Simulation summary

[r²SCAN] SrCa3Pt in Pm-3m: formation energy = -0.48 eV per atom
[r²SCAN+rVV10] tetragonal Nb1 Ni2 Zn3 in P4/mmm: formation energy = -0.19 eV per atom
[r²SCAN+U] monoclinic Cu1 Ir1 O5 Pb1 in C2/m: formation energy = -1.01 eV per atom
[r²SCAN+U] orthorhombic Fe1 Nd3 O6 in Cmc2_1: formation energy = -3.25 eV per atom
[r²SCAN] monoclinic Cu2 La2 Zn3 in C2/m: formation energy = -0.28 eV per atom
[r²SCAN] tetragonal Hf1 Nb14 O33 in P-4m2: formation energy = -2.83 eV per atom
[r²SCAN] GdSi62P in R3m: formation energy = 0.02 eV per atom
[r²SCAN] Ni2W(CN)8 in I4/mcm: formation energy = 0.34 eV per atom
[r²SCAN+rVV10] ScHCl2 in P63/mmc: formation energy = -1.90 eV per atom
[r²SCAN+SOC] Ru3ZnAl4 in Pmmm: formation energy = -0.63 eV per atom
[SCAN+rVV10] hexagonal H1 I1 O1 Sr1 in P6_3mc: formation energy = -2.13 eV per atom
[r²SCAN] orthorhombic Mo1 Ni1 Si1 in Pnma: formation energy = -0.48 eV per atom
[vdW-DF3-opt2] ilmenite-type CoTiO3: formation energy = -2.27 eV per atom; vs measured: formation enthalpy = -1207.5 kJ/mol (trigonal, 298 K)
[r²SCAN] BaAg5In in I-4m2: formation energy = -0.19 eV per atom
[r²SCAN] orthorhombic Ge2 O6 Pb1 in Pbcn: formation energy = -1.50 eV per atom
[r²SCAN] orthorhombic Cu2 Rb1 S4 V1 in Ama2: formation energy = -0.99 eV per atom
[r²SCAN] orthorhombic Pb2 Y1 in Cmcm: formation energy = -0.51 eV per atom; vs measured: Pb2 Y1 (phase not stated): formation enthalpy = -111.7 kJ/mol (direct isoperibol calorimetry)
[r²SCAN] orthorhombic Al3 La1 O7 Sr1 in Cmm2: formation energy = -3.44 eV per atom
[r²SCAN] FeCoIrAl in F-43m: formation energy = -0.56 eV per atom
[PBEsol] IrCo2PdGa4 in R-3m: formation energy = -0.36 eV per atom
[r²SCAN] SrTi3Ag5 in Pmma: formation energy = -0.10 eV per atom
[rMS-RPBEl] orthorhombic Fe1 Te5 in Cmmm (remark: doubtful: it includes the strain energy of another functional's geometry): formation energy = 0.05 eV per atom
[MACE-MPA-0 (machine-learned potential)] GaAl3AsP2Sb in Amm2: formation energy = -0.39 eV per atom
[r²SCAN+U] GdTi0.75Ga0.25O3 in Pnma, random substitutional alloy: formation energy = -3.42 eV per atom
[HSE06] tetragonal Pd1 Ta2 in I4/mmm: formation energy = -0.29 eV per atom
[revTPSS] rhombohedral C5 Cr1 Ti4 in R-3m: formation energy = -0.76 eV per atom
[r²SCAN] CaTc2Ge2 in C2/m, no spin: formation energy = -0.35 eV per atom
[r²SCAN+U] CsFeO2 in Fd-3m: formation energy = -1.76 eV per atom
[r²SCAN] Zr8Fe2Pd in C2/m: formation energy = -0.07 eV per atom
[r²SCAN] trigonal Mg1 N2 Zr1 in P3m1: formation energy = -1.52 eV per atom
[r²SCAN+SOC] tetragonal Al1 Ga1 Pt5 in P4/mmm: formation energy = -0.55 eV per atom
[vdW-DF3-opt2] In5AlAs3Bi3 in P3m1: formation energy = -0.05 eV per atom